First-principles data

| formula | space group | case | functional | remark | result |
|---|---|---|---|---|---|
| monoclinic Ru₄CN₂O | P2/m, no. 10 | - | DFT (PBEsol) | - | density of states within about 0.2 eV of the Fermi level 0.889 states/eV per atom |
| cubic Cu₃AsS₄ | P4̄3m, no. 215 | -1% equibiaxial strain in (111) | r2SCAN meta-GGA | - | density of states within about 0.2 eV of the Fermi level 0.254 states/eV per atom; energy relative to the unstrained cell 1.935 meV/atom; mean in-plane stress, positive in tension -1.568 GPa |
| L12 Pt₃Ti | Pm3̄m, no. 221 | -1% [111] uniaxial strain | HSE06 hybrid DFT | - | density of states within about 0.2 eV of the Fermi level 0.204 states/eV per atom; mean Fermi velocity 3.714 10⁵ m/s; energy relative to the unstrained cell 1.867 meV/atom; uniaxial stress, positive in tension -4.000 GPa |
| orthorhombic In₂B₃N₄As | Imm2, no. 44 | +4.5% equibiaxial strain in (001) | r2SCAN+D3(BJ) | doubtful: the k-mesh, or the interpolation on it, may be too coarse | density of states within about 0.2 eV of the Fermi level 0.215 states/eV per atom |
| TiNbN | P4/nmm | - | HSE06 hybrid DFT | - | density of states within about 0.2 eV of the Fermi level 0.319 states/eV per atom; shear modulus (Hill average) 102.2 GPa; Young's modulus (Hill average) 268.6 GPa; elastic constant C11 412.9 GPa; elastic constant C12 175.9 GPa; elastic constant C13 148.1 GPa |
| orthorhombic GaIrRuCa₂Si | Pmm2, no. 25 | +4.5% [010]/[100] shear strain | r2SCAN meta-GGA | - | density of states within about 0.2 eV of the Fermi level 0.272 states/eV per atom; energy relative to the unstrained cell 9.983 meV/atom; shear stress 3.451 GPa |
| Ca5Pb3 | P63/mcm | (10-11) surface, 13.0 Å film | HSE12s | - | density of states within about 0.2 eV of the Fermi level 0.376 states/eV per atom |
| cubic indium vanadium fluoride (InVF₆) | Fm3̄m, no. 225 | - | r2SCAN meta-GGA | doubtful: the average over energy may be far from the value at the Fermi level itself, and can even change the other way | density of states within about 0.2 eV of the Fermi level 1.010 states/eV per atom |
| T′-phase CuLa₂O₄ | - | (110) biaxial strain, ε_∥ = +3%, ε_⊥ = 0 | HSE06 hybrid DFT | - | density of states within about 0.2 eV of the Fermi level 0.087 states/eV per atom; energy relative to the unstrained cell 24.69 meV/atom; mean in-plane stress, positive in tension 8.604 GPa |
| Hf2CO | I41/amd | - | TM | - | density of states within about 0.2 eV of the Fermi level 0.293 states/eV per atom |
| tetragonal intermetallic ZrTa₂Zn₃ | P4/mmm, no. 123 | - | optB86b-vdW | - | density of states within about 0.2 eV of the Fermi level 0.488 states/eV per atom |
| orthorhombic tantalum molybdenum silicide (TaMoSi) | Pnma, no. 62 | (100) slab, 13.6 Å thick | r2SCAN meta-GGA | - | density of states within about 0.2 eV of the Fermi level 0.647 states/eV per atom |
| hexagonal manganese nitride (Mn₂N) | P6₃/mmc, no. 194 | - | OFR2 | - | density of states within about 0.2 eV of the Fermi level 0.866 states/eV per atom |
| orthorhombic intermetallic Ir₆CoGa₅(001) surface | Immm, no. 71 | 19.1 Å thick | r2SCAN meta-GGA | - | density of states within about 0.2 eV of the Fermi level 0.279 states/eV per atom; spin polarisation near the Fermi level 0.66 %; largest spin moment on one atom 2.189 μB |
| hexagonal nickel germanide (Ni₇Ge) | P6̄m2, no. 187 | (0001) biaxial strain, ε_∥ = +3.6%, ε_⊥ = 0 | r2SCAN meta-GGA | - | density of states within about 0.2 eV of the Fermi level 1.230 states/eV per atom; spin polarisation near the Fermi level -67.42 %; largest spin moment on one atom 0.815 μB |
| hexagonal intermetallic LuAu₂ | P6/mmm, no. 191 | +1.2% [0001] uniaxial strain | WC | - | density of states within about 0.2 eV of the Fermi level 0.612 states/eV per atom; mean Fermi velocity 5.957 10⁵ m/s; energy relative to the unstrained cell 0.973 meV/atom; uniaxial stress, positive in tension 1.356 GPa |
| hexagonal intermetallic YZnGa | P6₃mc, no. 186 | - | r2SCAN meta-GGA | - | density of states within about 0.2 eV of the Fermi level 0.139 states/eV per atom |
| tetragonal intermetallic CaMg₆Y | P4/mmm, no. 123 | - | r2SCAN+SOC | - | density of states within about 0.2 eV of the Fermi level 0.687 states/eV per atom |
| orthorhombic intermetallic Ta₃Co₅ | Cmmm, no. 65 | under 4 GPa pressure | r2SCAN meta-GGA | - | density of states within about 0.2 eV of the Fermi level 0.850 states/eV per atom |
| monoclinic intermetallic Y₂Ag₂Ga₃ | C2/m, no. 12 | - | r2SCAN meta-GGA | - | density of states within about 0.2 eV of the Fermi level 0.372 states/eV per atom |
| Pt2AgGa2 | P-3m1 | - | r2SCAN meta-GGA | - | density of states within about 0.2 eV of the Fermi level 0.323 states/eV per atom |
| tetragonal tantalum niobium silicide (Ta₂NbSi₂) | P4/mbm, no. 127 | (100) slab, 13.4 Å thick | DFT (PBEsol) | - | density of states within about 0.2 eV of the Fermi level 0.614 states/eV per atom |
| monoclinic intermetallic Cr₃Rh₇ | C2/m, no. 12 | - | r2SCAN meta-GGA | not the ground state | density of states within about 0.2 eV of the Fermi level 0.920 states/eV per atom; spin polarisation near the Fermi level 30.57 %; largest spin moment on one atom 2.827 μB |
| tetragonal tantalum germanide (Ta₂Ge) | I4/mmm, no. 139 | lattice parameters set to Ta₂Sn values | r2SCAN meta-GGA | - | density of states within about 0.2 eV of the Fermi level 0.416 states/eV per atom; mean Fermi velocity 5.584 10⁵ m/s |
| tetragonal CdSnTeSe | P4/mmm, no. 123 | - | MS-B86bl | - | density of states within about 0.2 eV of the Fermi level 0.173 states/eV per atom; mean Fermi velocity 7.744 10⁵ m/s |
| HfV2Ga4 | I4/mmm | - | r2SCAN+SOC | - | density of states within about 0.2 eV of the Fermi level 0.331 states/eV per atom |
| NbRu2Ni | P4/mmm | -3.6% biaxial strain in the (100) plane | DFT (PBEsol) | - | density of states within about 0.2 eV of the Fermi level 0.835 states/eV per atom; mean Fermi velocity 4.218 10⁵ m/s; energy relative to the unstrained cell 53.28 meV/atom; mean in-plane stress, positive in tension -18.36 GPa |
| orthorhombic titanium niobium hafnium silicide (Ti₂NbHfSi₄) | Pmmm, no. 47 | - | HSE06 hybrid DFT | - | density of states within about 0.2 eV of the Fermi level 0.393 states/eV per atom |
| Ag2HgPbS2Te2 | C2 | +1% uniaxial strain along [010] | r2SCAN meta-GGA | - | density of states within about 0.2 eV of the Fermi level 0.168 states/eV per atom; energy relative to the unstrained cell 0.161 meV/atom; uniaxial stress, positive in tension 0.181 GPa |
| cubic ordered Ba₀.₅Sr₀.₅NbO₃ | Fm3̄m, no. 225 | under 10 GPa pressure | TM | - | density of states within about 0.2 eV of the Fermi level 0.232 states/eV per atom |
| rhombohedral tantalum tungsten nitride (TaW₂N₃) | R32, no. 155 | lattice parameters set to TaNb₂N₃ values | DFT (PBEsol) | - | density of states within about 0.2 eV of the Fermi level 0.475 states/eV per atom |
| tetragonal intermetallic Ta₃In | P4/mmm, no. 123 | -2.4% equibiaxial strain in (100) | MS2 | - | density of states within about 0.2 eV of the Fermi level 0.590 states/eV per atom; mean Fermi velocity 3.568 10⁵ m/s; energy relative to the unstrained cell 15.31 meV/atom; mean in-plane stress, positive in tension -5.388 GPa |